DFT results

Compound	Space group	Theory	Result
HfTiO4	P-421m, tetragonal	DFT (PBEsol)	unit cell volume 136.0 Å³; number of atoms in the cell 12
Ti(SO4)(OH)2	P-1, triclinic	r2SCAN meta-GGA	unit cell volume 244.2 Å³; number of formula units Z 2
WNF	P3	r2SCAN meta-GGA	unit cell volume 855.4 Å³; number of formula units Z 24
BePb3STe3	R3m	DFT-LDA	unit cell volume (hexagonal axes, Z = 3) 772.1 Å³
cubic Laves phase LaRu2	-	PET-OMat-S (machine-learned potential)	unit cell volume 457.3 Å³; number of atoms in the cell 24; volume per atom 19.06 Å³
FePt3Cu4	P-1, triclinic	PET-OMat-S (machine-learned potential)	unit cell volume (8 atoms) 108.0 Å³
GeMo3C3Sn	P3m1	DFT (PBE)	unit cell volume (Z = 1) 126.2 Å³
RbBaInAs2	Ima2, orthorhombic	HSE06 hybrid DFT	unit cell volume 687.0 Å³; number of atoms in the cell 20; volume per atom 34.35 Å³
Ba2Ru	P63mc, hexagonal	r2SCAN meta-GGA	unit cell volume 220.8 Å³; number of formula units Z 2
MoOBr4	P1	r2SCAN+rVV10	unit cell volume 155.5 Å³; number of atoms in the cell 6; volume per atom 25.91 Å³
Co5O8H2	P2/m	r2SCAN+U	unit cell volume 127.5 Å³; number of formula units Z 1; volume per atom 8.500 Å³
TiZrW2Si2	I4mm, tetragonal	DFT-LDA	unit cell volume 190.4 Å³; number of atoms in the cell 12; volume per atom 15.87 Å³